Computed values

Bi₇AlO₆(BO₃)₄ [P3̄, trigonal], spin-paired calculation | r2SCAN+rVV10 | mass density: 7.10 g cm⁻³ | cohesive energy: 5.12 eV per atom
BaMn₃FeF₁₁ [C2, monoclinic] | r²SCAN | mass density: 4.09 g cm⁻³ | signed distance to the hull of all other phases (positive above): 45 meV atom⁻¹ | cohesive energy: 4.68 eV per atom